Simulation summary

Formula & Symmetry & lab value & Method & Remark & Result \\
\hline
Nb9AuIn & I4mm & - & r2SCAN & - & ρ$_{calc}$ 9.46 g/cm^3; formation energy with respect to competing phases 57 meV per atom; atomisation energy per atom 5.82 eV atom⁻¹; density of states at the Fermi energy 0.84 per eV per atom \\
trigonal Li$_3$LaAs$_2$ & #164 & - & r2SCAN+rVV10 & - & ρ$_{calc}$ 4.49 g/cm^3; formation energy with respect to competing phases -22 meV per atom; atomisation energy per atom 3.71 eV atom⁻¹ \\
rhombohedral Y$_4$O$_4$(O$_2$)F$_2$ & #166 & - & r2SCAN & - & ρ$_{calc}$ 5.07 g/cm^3; formation energy with respect to competing phases 66 meV per atom; atomisation energy per atom 6.59 eV atom⁻¹ \\
orthorhombic SrW$_4$Ge & #38 & - & r2SCAN & - & ρ$_{calc}$ 12.12 g/cm^3; formation energy with respect to competing phases 68 meV per atom; atomisation energy per atom 6.43 eV atom⁻¹; density of states at the Fermi energy 0.44 per eV per atom \\
monoclinic Fr$_5$SbTe$_4$ & #8 & - & r2SCAN+D4 & - & ρ$_{calc}$ 4.24 g/cm^3 \\
Zr3P & Cmcm & - & r2SCAN & - & ρ$_{calc}$ 6.32 g/cm^3; atomisation energy per atom 6.03 eV atom⁻¹; density of states at the Fermi energy 0.746 per eV per atom \\
amorphous 69HfO$_2$·10.1Al$_2$O$_3$·8.9Sc$_2$O$_3$·11.9MgO & - & - & r2SCAN+rVV10 & a learned potential made the glass & volumetric mass density 7.352 g/cm^3; Young's modulus 142.906 GPa; mean coordination of the cations 5.816; average bond length d$_{avg}$ 2.059 Å; per-atom formation energy -3.595 eV atom⁻¹ \\
Zr2NiAs & P21/m & - & r2SCAN & - & ρ$_{calc}$ 7.44 g/cm^3; formation energy with respect to competing phases -15 meV per atom; atomisation energy per atom 5.66 eV atom⁻¹; density of states at the Fermi energy 0.62 per eV per atom \\
Mn2N & I41/amd & Mn2N (phase not stated): density = 6.51 g/cm³ (X-ray) & r2SCAN & - & ρ$_{calc}$ 5.93 g/cm^3; formation energy with respect to competing phases 11 meV per atom; atomisation energy per atom 4.23 eV atom⁻¹; density of states at the Fermi energy 0.41 per eV per atom \\
hexagonal Ir$_3$Si$_2$ & #187 & Ir3Si2 (hexagonal, P63/mmc): density = 15.22 g/cm³ & r2SCAN & - & ρ$_{calc}$ 14.02 g/cm^3; formation energy with respect to competing phases 498 meV per atom; atomisation energy per atom 6.32 eV atom⁻¹; density of states at the Fermi energy 0.66 per eV per atom \\
D03-ordered Fe$_3$Al & - & density = 6720 kg/m³ (DO3, nominal Fe3Al, alloy listed with about 2.5 wt% Cr and 1 wt% Nb) & r2SCAN & - & ρ$_{calc}$ 6.67 g/cm^3 \\
rhombohedral Cs$_2$AgZn$_2$ & #166 & - & rev-vdW-DF2 & - & ρ$_{calc}$ 4.07 g/cm^3; formation energy with respect to competing phases 18 meV per atom; density of states at the Fermi energy 0.60 per eV per atom \\
Mg3Rh3Ga & Cmmm & - & LDA & - & ρ$_{calc}$ 6.89 g/cm^3; density of states at the Fermi energy 0.30 per eV per atom \\
Ca5Y & P4/mmm & - & r2SCAN & - & ρ$_{calc}$ 1.95 g/cm^3 \\
cubic AgCu$_7$F$_{12}$ & #204 & - & r2SCAN & - & ρ$_{calc}$ 5.61 g/cm^3 \\
a-Si$_{13}$As$_{17}$Te$_{21}$S$_{49}$ & - & - & a learned potential & - & volumetric mass density 3.204 g/cm^3; number density n 32.766 atoms/nm³; average number of nearest neighbors per atom 2.474 \\
rhombohedral In$_2$Ga$_2$NSb$_3$ & #166 & - & r2SCAN & - & ρ$_{calc}$ 7.158 g/cm^3; ⟨d$_{NN}$⟩ 2.681 Å; cell length a 3.792 Å; cell length c 41.83 Å; average nearest-neighbor distance at the 6-coordinate N site 2.506 Å \\
amorphous 62HfO$_2$·25ZrO$_2$·13SrO & - & - & r2SCAN+rVV10 & a learned potential made the glass & volumetric mass density 7.651 g/cm^3; Young's modulus 122.136 GPa; mean coordination of the cations 6.413; average bond length d$_{avg}$ 2.187 Å; per-atom formation energy -3.676 eV atom⁻¹ \\
amorphous Si66Al34 oxynitride with 11% N & - & - & r2SCAN+rVV10 & a learned potential made the glass & density d 2.56 g/cm^3 \\
LaCr3(BO3)4 & R32 & - & r2SCAN+U & - & ρ$_{calc}$ 4.40 g/cm^3; formation energy with respect to competing phases 8 meV per atom \\
Hf5BN4 & I4/m & - & r2SCAN & - & ρ$_{calc}$ 13.26 g/cm^3; formation energy with respect to competing phases -1 meV per atom; atomisation energy per atom 7.49 eV atom⁻¹; density of states at the Fermi energy 0.23 per eV per atom \\
monoclinic Sc$_3$Ti$_2$N$_4$ & #12 & - & r2SCAN & - & ρ$_{calc}$ 4.45 g/cm^3; formation energy with respect to competing phases 40 meV per atom; atomisation energy per atom 6.40 eV atom⁻¹; density of states at the Fermi energy 0.33 per eV per atom \\
tetragonal Ga$_2$GeTe & #122 & - & r2SCAN & - & ρ$_{calc}$ 5.32 g/cm^3; atomisation energy per atom 3.20 eV atom⁻¹ \\
hexagonal LaPoF & #194 & - & r2SCAN & - & ρ$_{calc}$ 7.98 g/cm^3; formation energy with respect to competing phases 12 meV per atom; atomisation energy per atom 5.19 eV atom⁻¹ \\